First-principles data

SmIr₂Ge₂ [P4/nmm, tetragonal]; DFT (r2SCAN); critical temperature Tc (Coulomb pseudopotential μ* = 0.10, 4f moments excluded): 3.7 K; critical temperature Tc (Coulomb pseudopotential μ* = 0.16, 4f moments excluded): 1.9 K